tetragonal U$_{3}$Si(101) surface (9.7 Å film) was studied in LDA (remark: doubtful: it includes the strain energy of another functional's geometry), where its E$_{surf}$ equals 2.07 J/m².